Computed values

We ran r2SCAN on YScAu2 in P4/mmm and found that its V/N is 21.1 Å³/atom.
We ran GAM on Sc4NO3 in Pm-3m and found that its V/N is 11.5 Å³/atom.
We ran PBEsol on ZnCu2In2S5 in P1 and found that its V/N is 20.4 Å³/atom.
We ran PBEsol on Cs2Pb2BrCl5 in Cm and found that its V/N is 33.8 Å³/atom.